First-principles data

Crystal; Space group; Case; Theory; Result
VS; Cmcm, No. 63; neutral vanadium vacancy defect (Va_V), V-rich; r²SCAN; unrelaxed defect formation energy 1.99 eV
LaTiNbIr2; I-4m2; (001) surface, ending in Ir over TiNb and, on the other side, ending in La over Ir; r²SCAN; "average surface energy of the two slab faces 1.59 J m-2; directionally averaged mean tensile surface stress f 1.2 N/m"